With r²SCAN+rVV10, we obtain for YMgBi₂ in P4/nmm a resistivity × MFP, worst axis of 80.0 ×10⁻¹⁶ Ω m² and a degree of transport spin polarisation of -2 %.